Simulation summary

CoNi3Cu2 (P-3m1) by r2SCAN meta-GGA → bulk modulus B 195 GPa
La2CoNiGe4 (Amm2) by r2SCAN meta-GGA → bulk modulus B 97 GPa
C2 Hf1 Nb2 (R-3m) by PET-MAD-S 1.6 (machine-learned potential) → bulk modulus B 200 GPa
In1 Lu1 Pd1 (P-62m) by r2SCAN meta-GGA → bulk modulus B 102 GPa
Ga1 Pd1 Sc1 (Pnma) by r2SCAN meta-GGA → bulk modulus B 115 GPa
indium niobate (P2/c) by SevenNet-0 (machine-learned potential) → bulk modulus B 153 GPa; vs observed: bulk modulus = 179 GPa (wolframite)
CrNiRh2 (P4/mmm) by r2SCAN meta-GGA → bulk modulus B 203 GPa
Pd3 Pt1 Sr4 (Pmm2) by r2SCAN meta-GGA → bulk modulus B 46 GPa
manganese(III) fluoride (Pm-3m) by r2SCAN+U → bulk modulus B 112 GPa
iron orthosilicate (R-3) by r2SCAN+U → bulk modulus B 122 GPa; vs observed: Fe2SiO4 (spinel, Fd-3m): bulk modulus = 196 GPa (isothermal, K' fixed at 4)
Hf1 Ti1 Zn4 (Pmmm) by SevenNet-l3i5 (machine-learned potential) → bulk modulus B 125 GPa
Al1 Be1 Ga4 Ir6 (P2_1) by r2SCAN meta-GGA → bulk modulus B 223 GPa